Computed values

According to TM, CTa2Zr (C2/m) has a unit cell volume (8 atoms) of 128.8 Å³.

According to rev-vdW-DF2, Cl2CoN2Ni (Amm2) (remark: not the ground state) has a volume of the unit cell (12 atoms) of 166.9 Å³ and a volume per atom of 13.91 Å³.

At the GGA-PBEsol level, MgMoN4Zr2 (I-4m2) shows a unit cell volume (Z = 2) of 173.1 Å³.

According to r²SCAN, GePbSi4 (Cm) has a unit cell volume (Z = 2) of 278.6 Å³.